Q: What does GGA-PBEsol give for MgCdZn2Se4 in #25?
A: The conventional cell volume is 197.1 Å³, the number of formula units Z is 1 and the volume per atom is 24.64 Å³.

Q: What does r²SCAN give for LiAgHgCl4 in #74?
A: The conventional cell volume (Z = 4) is 665.6 Å³.

Task: estimate the MS-PBEl result for ZrNiCuAl in F-43m.
Answer: conventional cell volume 232.1 Å³ and number of atoms in the cell 16

Task: estimate the r²SCAN result for LaFe2H6 in #191.
Answer: conventional cell volume (9 atoms) 78.84 Å³

Q: What does GGA-PBEsol give for Co2Pd in P-3m1?
A: The conventional cell volume (Z = 1) is 35.97 Å³.

Q: What does r²SCAN give for LiAlS2 in P-4m2?
A: The conventional cell volume is 78.08 Å³ and the number of formula units Z is 1.

Q: What does GGA-PBEsol give for Na2Zn3GeAs4 in C222?
A: The conventional cell volume (20 atoms) is 427.3 Å³ and the volume per atom is 21.37 Å³.

Q: What does HISS give for TiRhCu2Ni2 in Imm2?
A: The conventional cell volume is 144.9 Å³ and the number of atoms in the cell is 12.